{"compound": "Ba₃GaAs₃", "space_group": "Pnma", "experiment": "Ba3GaAs3 (orthorhombic): density 5.17 g/cm³ (200 K, calculated from X-ray cell)", "method": "HSEsol", "computed smallest direct gap [eV]": 1.25, "density [g/cm^3]": 5.26, "energy above the lowest-energy combination of other phases [meV/atom]": -48}
{"compound": "Ti₃ON", "space_group": "Imm2", "method": "r²SCAN", "bulk modulus [GPa]": 205}
{"compound": "BaPr2Sc2O7", "space_group": "P42/mnm", "method": "r2SCAN shifted to the HSE06 gap", "refractive index for 589 nm light polarised normal to the c axis": 2.05, "RI at 589 nm (along c)": 2.07}
{"compound": "CeIrSi2", "space_group": "Cmcm", "system": "(001) surface", "method": "r²SCAN", "energy of hydrogen adsorption with the regularized-restored SCAN (r²SCAN) functional [eV]": -0.55, "energy of sulfur adsorption with the regularized-restored SCAN (r²SCAN) functional [eV]": -2.24, "hydrogen adsorption energy minus sulfur adsorption energy with the r2SCAN meta-GGA functional [eV]": 1.70}
{"compound": "Li₂In₃Ge₃", "space_group": "R3̄m", "method": "r²SCAN", "magnetization M [μB per atom]": 0.00}
{"compound": "TlRu(SO₄)₂", "space_group": "C2/m", "method": "r²SCAN", "energy above hull (E_hull) [meV/atom]": 7, "cohesive energy [eV per atom]": 4.38, "density [g/cm^3]": 4.79, "formation energy per atom including spin-orbit coupling [eV per atom]": -1.279}
{"compound": "W₂RuCo₅", "space_group": "Amm2", "system": "ε_[010] = +1.5%, uniaxial", "method": "r²SCAN", "computed energy band gap [eV]": 0.00}
{"compound": "In₄N₂PAs", "space_group": "Pmm2", "system": "under an applied pressure of 3 GPa", "method": "vdW-DF", "computed energy band gap [eV]": 0.00}
{"compound": "Ru₄CuGa₅", "space_group": "P4/mmm", "method": "r²SCAN", "free-carrier plasma frequency [eV]": 5.42, "Fermi velocity v_F (rms) [×10⁵ m/s]": 5.07, "product of resistivity and mean free path [×10⁻¹⁶ Ω m²]": 10.3, "lowest Drude plasma frequency [eV]": 3.59, "maximum plasma frequency [eV]": 6.13, "product of resistivity and electron mean free path along the most favourable axis [×10⁻¹⁶ Ω m²]": 7.98}
{"compound": "BaGdB₁₂", "space_group": "P4/mmm", "method": "r²SCAN", "computed energy band gap [eV]": 0.00}
{"compound": "trirutile MgSb₂O₆", "method": "r²SCAN", "highest polar LO phonon frequency [cm⁻¹]": 797}
{"compound": "Bi₂TiO₅", "space_group": "P4mm", "method": "HSE", "computed energy band gap [eV]": 2.75}
{"compound": "Ag₂B", "space_group": "P6₃/mmc", "method": "HSE", "E_f [eV per atom]": 0.87}
{"compound": "Sc6AlGaO", "space_group": "I-4m2", "method": "HSE", "computed energy band gap [eV]": 0.00}
{"compound": "NaMnNpBr₆", "space_group": "P3̄1c", "method": "r2SCAN+U+rVV10", "VB1–VB2 splitting in the spin channel of the VBM [eV]": 0.00}
{"compound": "NiAl(110)/spinel-type MgAl₂O₄(001) interface", "method": "r2SCAN+rVV10 with HSE06 band edges", "electron barrier height [eV]": 3.52}